Calculated properties

Task: estimate the DFT (r2SCAN) result for monoclinic PdInF6 in P21/c.
Answer: cell volume V 222.1 Å³ and number of formula units Z 2

Task: estimate the DFT (r2SCAN) result for ZnGe2O5 in P21/c.
Answer: cell volume V (Z = 4) 382.4 Å³

Task: estimate the DFT (r2SCAN) result for orthorhombic Ag5ZnAl6 in Cmmm.
Answer: cell volume V 393.1 Å³ and number of formula units Z 2

Task: estimate the DFT (PBEsol) result for BaRuCoAs2 in I-4m2.
Answer: cell volume V 198.1 Å³ and number of formula units Z 2

Q: What does PET-OMat-S (machine-learned potential) give for orthorhombic YCu in Cmcm?
A: The cell volume V (8 atoms) is 171.9 Å³.

Q: What does r2SCAN+rVV10 give for monoclinic Fe2Se3S in Pc?
A: The cell volume V is 186.5 Å³ and the number of formula units Z is 2.

Task: estimate the DFT (r2SCAN) result for rhombohedral Ti4N3 in R-3m.
Answer: cell volume V (hexagonal axes, Z = 3) 224.1 Å³

Task: estimate the DFT (r2SCAN) result for tetragonal Pd4Pt5Cu in P4/mmm.
Answer: cell volume V (Z = 1) 147.5 Å³ and volume per atom 14.75 Å³

Q: What does r2SCAN+rVV10 give for monoclinic AgInO(AsO4) in P21/c?
A: The cell volume V is 473.6 Å³ and the number of atoms in the cell is 32.

Task: estimate the r2SCAN+rVV10 result for monoclinic Rb2CaThS4 in P2/m.
Answer: cell volume V (Z = 1) 229.8 Å³

Task: estimate the DFT (LDA) result for monoclinic Nb2TiMo in C2/m.
Answer: cell volume V 129.8 Å³ and number of atoms in the cell 8

Task: estimate the rSCAN result for tetragonal tantalum digermanide (TaGe2) in P4/nmm.
Answer: cell volume V (Z = 2) 101.2 Å³ and volume per atom 16.86 Å³

Q: What does DFT (r2SCAN) give for cubic Lu2Mn2O7 in Fd-3m?
A: The cell volume V is 939.8 Å³, the number of formula units Z is 8 and the volume per atom is 10.68 Å³.

Q: What does SevenNet-0 (machine-learned potential) give for Cd3Mg3S4Se2 in P3m1?
A: The cell volume V (12 atoms) is 311.7 Å³.

Task: estimate the WC result for BaSrTi2O6 in Fm-3m.
Answer: cell volume V (40 atoms) 490.0 Å³

Task: estimate the DFT (LDA) result for trigonal caesium antimony chloride in P321.
Answer: cell volume V 416.9 Å³, number of formula units Z 1 and volume per atom 29.78 Å³

Q: What does hybrid DFT (HSE06) give for argyrodite-type Ag7AsS6?
A: The cell volume V is 1191 Å³ and the number of formula units Z is 4.

Q: What does PET-OMAD-S (machine-learned potential) give for trigonal InBiS in P3m1?
A: The cell volume V (Z = 4) is 299.9 Å³ and the volume per atom is 24.99 Å³.

Q: What does PET-MAD (a learned potential that was trained on r2SCAN), at its own relaxed structure and not DFT's give for hexagonal tantalum diboride?
A: The cell volume V is 27.36 Å³ and the number of formula units Z is 1.

Q: What does rVV10 give for trigonal TaReS3Se in P3m1?
A: The cell volume V is 119.9 Å³ and the number of formula units Z is 1.

Q: What does SevenNet-0 (machine-learned potential) give for RhNiAgIn3 in Amm2?
A: The cell volume V (Z = 2) is 210.7 Å³.

Q: What does CHGNet 0.3.0 (machine-learned potential) give for NaCl-type iron mononitride (remark: not the ground state)?
A: The cell volume V (8 atoms) is 67.45 Å³ and the volume per atom is 8.431 Å³.

Q: What does r2SCAN+rVV10 give for monoclinic CdSbAs in C2?
A: The cell volume V (Z = 4) is 335.2 Å³.

Task: estimate the MS-B86bl result for tetragonal CaSn2Sb in P4/mmm.
Answer: cell volume V 108.6 Å³ and number of atoms in the cell 4

Q: What does PET-OMAD-S (machine-learned potential) give for rhombohedral scandium sesquioxide (Sc2O3) in R-3m?
A: The cell volume V (hexagonal axes, Z = 3) is 291.4 Å³.

Task: estimate the PBE+D3(BJ) result for tetragonal Bi2OTe2 in P4/nmm.
Answer: cell volume V (10 atoms) 277.8 Å³ and volume per atom 27.78 Å³

Q: What does DFT (PBEsol) give for orthorhombic Zr4CN in Imma?
A: The cell volume V (24 atoms) is 393.1 Å³ and the volume per atom is 16.38 Å³.

Task: estimate the PBE+D3 result for KTP-type thallium titanyl phosphate (remark: D3 may have made this false).
Answer: cell volume V (Z = 8) 913.9 Å³

Task: estimate the r2SCAN+rVV10 result for tetragonal magnesium telluride (MgTe) in I41md.
Answer: cell volume V (Z = 4) 348.0 Å³ and volume per atom 43.50 Å³

Q: What does DFT (r2SCAN) give for orthorhombic ditantalum pentoxide (Ta2O5) in Pmmn?
A: The cell volume V is 193.3 Å³ and the number of formula units Z is 2.

Q: What does PET-OMAD-S (machine-learned potential) give for orthorhombic Hf2SnO6 in Immm?
A: The cell volume V is 192.9 Å³ and the number of atoms in the cell is 18.

Task: estimate the DFT (LDA) result for NpCo2Ge2 in I4/mmm.
Answer: cell volume V (10 atoms) 147.7 Å³